DFT results

| formula | symmetry | functional | result |
|---|---|---|---|
| Sc₂Rh | I4/mmm | r²SCAN | conventional cell volume 116.2 Å³; number of atoms in the cell 6 |
| Au₂CuSi | P4/mmm | MACE-MPA-0 (machine-learned potential) | conventional cell volume 63.55 Å³; number of atoms in the cell 4; volume per atom 15.89 Å³ |
| Ni2TaAl | Fm-3m | HSE | conventional cell volume 208.8 Å³; number of formula units Z 4; volume per atom 13.05 Å³ |
| Pb₃BiV₃O₁₂ | Cc | r²SCAN+rVV10 | conventional cell volume (76 atoms) 1222 Å³; volume per atom 16.08 Å³ |
| fcc K | - | GGA-PBEsol | conventional cell volume (4 atoms) 284.6 Å³; volume per atom 71.16 Å³ |
| Cs₂RbOF | Cmcm | r²SCAN+rVV10 | conventional cell volume (Z = 4) 545.8 Å³ |
| C5H4N2Se2 | P21/m | vdW-DF3-opt2 | conventional cell volume (Z = 2) 301.6 Å³ |
| Na₆MgSi₈ | Pa3̄ | r²SCAN | conventional cell volume 1562 Å³; number of formula units Z 4 |
| Ga₃Sc₂InN₆ | P3m1 | PET-OMat-S+D3(BJ) (machine-learned potential) | conventional cell volume (Z = 1) 127.7 Å³ |
| SrPbZr₂O₆ | Pmm2 | MACE-MPA-0 (machine-learned potential) | conventional cell volume 150.6 Å³; number of formula units Z 1 |
| GeSi₂C₃ | P3m1 | PET-OMat-S (machine-learned potential) | conventional cell volume (Z = 1) 66.18 Å³; volume per atom 11.03 Å³ |
| Cu₂HgGeSeS₃ | Cm | r²SCAN | conventional cell volume (Z = 2) 330.9 Å³; volume per atom 20.68 Å³ |